Simulation summary

Li₅NCl₂ (space group No. 166); r2SCAN; first moment of the normalized lithium partial phonon density of states: 353 cm^-1; first moment of the normalized nitrogen partial phonon density of states: 407 cm^-1; first moment of the normalized chlorine partial phonon density of states: 148 cm^-1
CdAsP (space group No. 24); r2SCAN; first moment of the normalized cadmium partial phonon density of states: 92 cm^-1; first moment of the normalized arsenic partial phonon density of states: 169 cm^-1; first moment of the normalized phosphorus partial phonon density of states: 289 cm^-1
Ba2FeScO5 (space group P21/m); r2SCAN+U; first moment of the normalized barium partial phonon density of states: 101 cm^-1; first moment of the normalized iron partial phonon density of states: 288 cm^-1; first moment of the normalized scandium partial phonon density of states: 279 cm^-1; first moment of the normalized oxygen partial phonon density of states: 358 cm^-1
sodium yttrium orthosilicate (space group No. 62); r2SCAN; first moment of the normalized sodium partial phonon density of states: 207 cm^-1; first moment of the normalized yttrium partial phonon density of states: 195 cm^-1; first moment of the normalized silicon partial phonon density of states: 584 cm^-1; first moment of the normalized oxygen partial phonon density of states: 471 cm^-1
Zn₂MgF₆ (space group No. 136); r2SCAN; first moment of the normalized magnesium partial phonon density of states: 344 cm^-1; first moment of the normalized zinc partial phonon density of states: 191 cm^-1; first moment of the normalized fluorine partial phonon density of states: 298 cm^-1
MnZn₂TeO₆ (space group No. 15); r2SCAN+U; first moment of the normalized zinc partial phonon density of states: 187 cm^-1; first moment of the normalized manganese partial phonon density of states: 194 cm^-1; first moment of the normalized tellurium partial phonon density of states: 256 cm^-1; first moment of the normalized oxygen partial phonon density of states: 457 cm^-1
CaGeS₃O₁₂ (space group No. 161); r2SCAN; first moment of the normalized calcium partial phonon density of states: 228 cm^-1; first moment of the normalized germanium partial phonon density of states: 266 cm^-1; first moment of the normalized sulfur partial phonon density of states: 696 cm^-1; first moment of the normalized oxygen partial phonon density of states: 522 cm^-1
BeZn₃Te₄ (space group No. 215); r2SCAN+rVV10; first moment of the normalized zinc partial phonon density of states: 144 cm^-1; first moment of the normalized beryllium partial phonon density of states: 403 cm^-1; first moment of the normalized tellurium partial phonon density of states: 118 cm^-1
Mn₃K₂Te₄ (space group No. 72); r2SCAN+rVV10; first moment of the normalized potassium partial phonon density of states: 86 cm^-1; first moment of the normalized manganese partial phonon density of states: 159 cm^-1; first moment of the normalized tellurium partial phonon density of states: 93 cm^-1
Co₂Na₄Rb₂O₅ (space group No. 136); r2SCAN+U; first moment of the normalized rubidium partial phonon density of states: 79 cm^-1; first moment of the normalized sodium partial phonon density of states: 192 cm^-1; first moment of the normalized cobalt partial phonon density of states: 205 cm^-1; first moment of the normalized oxygen partial phonon density of states: 331 cm^-1
MgAlO₅P (space group No. 14); r2SCAN; first moment of the normalized magnesium partial phonon density of states: 322 cm^-1; first moment of the normalized aluminum partial phonon density of states: 492 cm^-1; first moment of the normalized phosphorus partial phonon density of states: 663 cm^-1; first moment of the normalized oxygen partial phonon density of states: 527 cm^-1
SnScCuS₄ (space group No. 74); r2SCAN; first moment of the normalized copper partial phonon density of states: 113 cm^-1; first moment of the normalized scandium partial phonon density of states: 204 cm^-1; first moment of the normalized tin partial phonon density of states: 130 cm^-1; first moment of the normalized sulfur partial phonon density of states: 249 cm^-1
C₄H₁₂Cl₂FeO₄ (space group No. 14); r2SCAN+rVV10; first moment of the normalized iron partial phonon density of states: 181 cm^-1; first moment of the normalized hydrogen partial phonon density of states: 1690 cm^-1; first moment of the normalized carbon partial phonon density of states: 833 cm^-1; first moment of the normalized oxygen partial phonon density of states: 476 cm^-1; first moment of the normalized chlorine partial phonon density of states: 149 cm^-1
In₂Ti₂N (space group No. 166); r2SCAN; first moment of the normalized titanium partial phonon density of states: 247 cm^-1; first moment of the normalized indium partial phonon density of states: 111 cm^-1; first moment of the normalized nitrogen partial phonon density of states: 500 cm^-1
AgRb₂AsS₄ (space group No. 2); r2SCAN+rVV10; first moment of the normalized rubidium partial phonon density of states: 70 cm^-1; first moment of the normalized silver partial phonon density of states: 71 cm^-1; first moment of the normalized arsenic partial phonon density of states: 222 cm^-1; first moment of the normalized sulfur partial phonon density of states: 218 cm^-1
Li₄CaB₂O₆ (space group No. 58); r2SCAN; first moment of the normalized lithium partial phonon density of states: 417 cm^-1; first moment of the normalized calcium partial phonon density of states: 231 cm^-1; first moment of the normalized boron partial phonon density of states: 899 cm^-1; first moment of the normalized oxygen partial phonon density of states: 476 cm^-1